* triclinic Cs3NiO2(O2) (P-1): r2SCAN+U cell volume 384.0 Å³, number of atoms in the cell 16